## 211 MAX phase Zr2AlC, compare: mixture
DFT (PBEsol) results
PBEsol band gap: 0.00 eV